Computed values

- β-Si3N4 (P63/m, hexagonal): r2SCAN+rVV10 net magnetisation 0.00 μB per formula unit
- CdHg2MnS4 (Cm): r2SCAN+rVV10 (remark: not the ground state) magnetic moment per formula unit 5.00 μB
- rhombohedral Be3SiB2 (R-3m, rhombohedral): r2SCAN total magnetic moment 0.00 μB/formula unit
- cubic EuCu3O4 (Pm-3n, cubic): r2SCAN+U magnetic moment 4.0 μB per formula unit
- tetragonal Hf2Ta2C3N (P4/mmm, tetragonal): r2SCAN net magnetisation per formula unit 0.00 μB
- tetragonal Zn3WO6 (P-421m, tetragonal): r2SCAN+rVV10 net moment per formula unit 0.00 μB
- monoclinic Mg8Sn8Sb15O (C2, monoclinic): HSEsol magnetic moment per formula unit 0.00 μB
- rhombohedral Zr6CCl12 (R-3, rhombohedral): r2SCAN total magnetic moment 0.00 μB/formula unit
- GdAg12Cd5InSn5Te12Se12 (C2): r2SCAN+rVV10 (remark: the magnetic order is undecided) magnetic moment 7.00 μB/formula unit
- tetragonal Li2SrGeS4 (I-42m, tetragonal): HSE06 net moment per formula unit 0.00 μB
- monoclinic Zn4Be2As3N9 (P21, monoclinic): HSE06 net moment 0.00 μB/formula unit
- orthorhombic AcGe (Cmcm, orthorhombic): r2SCAN total spin moment 0.00 μB per formula unit
- trigonal TaReS3Se (P3m1, trigonal): r2SCAN+rVV10 total magnetic moment 0.47 μB/formula unit
- Ag2CoSnS4 (I-42m): r2SCAN+rVV10 (remark: not the ground state) magnetic moment 3.00 μB/formula unit
- layered alpha-LiAlO2: r2SCAN+D4 net magnetic moment 0.00 μB/formula unit
- cubic MgNbRhZn (F-43m, cubic): r2SCAN magnetic moment per formula unit 0.00 μB
- CdI2-type SnSe2: HSE06+D3 net magnetic moment 0.00 μB per formula unit
- monoclinic Fe2IrH6 (P21/c, monoclinic): r2SCAN total spin moment 0.00 μB per formula unit
- K2LiMnAs2 (Ibam): r2SCAN+rVV10 net moment 4.00 μB/formula unit
- tetragonal Y3Rh2Sb3 (I4/mmm, tetragonal): r2SCAN magnetic moment 0.00 μB per formula unit
- cubic Na2Ba2(O2)3 (I213, cubic): r2SCAN net magnetic moment 0.00 μB per formula unit
- Sr4Ti3O10 (I4/mmm): r2SCAN+rVV10 total magnetic moment 0.00 μB/formula unit
- orthorhombic FePd (Pmma, orthorhombic): WC total spin moment per formula unit 3.26 μB
- hexagonal Zr6MoSb2 (P-62m, hexagonal): r2SCAN total spin moment per formula unit 0.00 μB